Calculated properties

According to PET-MAD-S 1.6 (machine-learned potential), Ga5PAs4 (I-4m2) (+1.6% biaxial strain in the (001) plane) has a V/N of 22.7 Å^3/atom. According to SOGGA, BaC<sub>2</sub>Fe<sub>2</sub> (I4/mmm, no. 139) (ε<sub>biax</sub> = +3% in the (001) plane, all other strains zero) has a frequency of the lowest Γ-point optical mode (negative values denote imaginary frequencies) of 85.32 cm⁻¹. At the HSE06 with spin–orbit coupling level, Bi<sub>2</sub>Ca<sub>2</sub>O<sub>2</sub>Se<sub>3</sub> (C2/m, no. 12) shows an intrinsic conductivity normalised by the relaxation time τ at 600 K of 0.00051 ×10¹⁸ per Ω m s and an intrinsic conductivity normalised by the relaxation time τ at 900 K of 0.024 ×10¹⁸ per Ω m s. At the DFT (r2SCAN) level, Fe<sub>4</sub>MgW (F-43m, no. 216) shows a m(Mg) of -0.10 Bohr magnetons, a m(W) of -1.01 Bohr magnetons and a m(Fe) of 2.39 Bohr magnetons. At the DFT (r2SCAN) level, BaNb<sub>2</sub>O<sub>6</sub> (barium metaniobate) (Pmma, no. 51) (remark: has imaginary modes) shows a most negative vibrational frequency of the lattice of -208 cm⁻¹, a largest phonon frequency in the Brillouin zone of 927 cm⁻¹ and a highest LO phonon frequency at Γ of 897 cm⁻¹. At the r2SCAN with HSE06's shift level, amorphous Ge18Sb17Se65 (remark: a learned potential made the glass) shows a refractive index at 1550 nm of 2.723. At the DFT (r2SCAN) level, Ge<sub>2</sub>MnNa<sub>2</sub>S<sub>6</sub> (Cc, no. 9) shows a mean atoms-in-molecules (AIM) basin volume for Na of 10.6 Å^3, a mean atoms-in-molecules (AIM) basin volume for Mn of 13.9 Å^3, a mean atoms-in-molecules (AIM) basin volume for Ge of 12.6 Å^3 and a mean atoms-in-molecules (AIM) basin volume for S of 33.4 Å^3. According to DFT (r2SCAN), ordered ZrSb<sub>0.5</sub>As<sub>0.5</sub> (P6<sub>3</sub>/mmc, no. 194) has a bulk modulus B<sub>0</sub> of 113 GPa.